{"compound": "Mn2Pd4SiGe", "space_group": "C2/m", "system": "(2+2) SL", "method": "DFT-PBEsol", "average distance from Ge to its 11 nearest neighbors [Å]": 2.693, "average distance from Si to its 11 nearest neighbors [Å]": 2.657}